Calculated properties

| compound | symmetry | method | result |
|---|---|---|---|
| CaThAu2Sb2 | P-6m2 | r2SCAN meta-GGA | volume of the unit cell 161.3 Å³; number of atoms in the cell 6; volume per atom 26.88 Å³ |
| CuNb | Pm-3m | r2SCAN meta-GGA | volume of the unit cell (Z = 1) 30.08 Å³; volume per atom 15.04 Å³ |
| antiperovskite Co3InN | - | r2SCAN meta-GGA | volume of the unit cell 55.74 Å³; number of formula units Z 1 |
| calcium stannate | R-3 | SevenNet-0 (machine-learned potential) | volume of the unit cell (hexagonal axes, 30 atoms) 415.7 Å³; volume per atom 13.86 Å³ |